Simulation summary

Calculations on Ba₂FePbS₆ [P4/mmm] with BLYP yield a conventional cell volume of 280.3 Å³ and a number of atoms in the cell of 10.
With PET-OMAD-S (machine-learned potential), we obtain for In₂GaAlN₄ [I4̄2m] a unit cell volume of 209.0 Å³ and a number of formula units Z of 2.
Calculations on AlIn3Se4 [P1] with PET-MAD-S 1.6+D3(BJ) (machine-learned potential) yield a volume of the unit cell (8 atoms) of 224.2 Å³ and a volume per atom of 28.02 Å³.
With r2SCAN, we obtain for K₇Ni₂Cl₄F₇ [I4/mmm] a volume of the unit cell of 808.4 Å³, a number of atoms in the cell of 40 and a volume per atom of 20.21 Å³.